Q: What does r²SCAN give for ZrTiZnAl in P4mm?
A: The real permittivity ε′ at 633 nm is -0.72 and the imaginary relative permittivity (2nk) at 633 nm is 19.

Q: What does rSCAN give for B4N2PAs in P3m1?
A: The mean atomic volume is 9 Å³ per atom.

Task: estimate the r²SCAN result for Ba3Fe2O5Te in P4/mmm.
Answer: modulus of elasticity in shear 47.8 GPa, E-modulus 121 GPa, Poisson's coefficient ν 0.27, theoretical density 6.17 g/cm³, bulk modulus of elasticity 84.6 GPa and universal anisotropy factor AU 0.70

Task: estimate the r²SCAN result for the Cu2CdSiSe3S (111) surface in Cm.
Answer: surface energy per unit area 0.5 J/m^2

Q: What does r²SCAN give for Ti4Zn3In in P4/mmm?
A: The abs(CQ) for In is 248 MHz and the highest pure quadrupole resonance frequency of indium is 41.4 MHz.

Task: estimate the r2SCAN+rVV10 result for K2TlCuBr4 in Cmcm.
Answer: computed Eg 2.5 eV

Task: estimate the r²SCAN result for ZnBeSe2 in Cm (remark: signs depend on the cell's orientation).
Answer: piezoelectric tensor component e31 -0.04 C/m², piezoelectric tensor component e32 0.06 C/m², piezoelectric tensor component e33 -0.04 C/m² and piezoelectric tensor component e35 0.04 C/m²

Task: estimate the r²SCAN result for Zr4InBiN2 in P-6m2.
Answer: Vzz(In) -26.7 ×10²¹ V/m², EFG asymmetry (In) 0.00, abs(CQ) for In 499 MHz, highest pure quadrupole resonance frequency of indium 83.1 MHz, Vzz(Bi) -38.3 ×10²¹ V/m² and EFG asymmetry (Bi) 0.00